At the r²SCAN+rVV10 level, 121Sb Mössbauer spectroscopy of La4Ag3Sb8 (No. 121) shows a mean isomer shift against InSb of -0.27 mm/s.
At the r²SCAN+rVV10 level, the 121Sb Mössbauer spectrum of PbSb4S7 (P21/m) shows a mean isomer shift against InSb of -6.01 mm/s.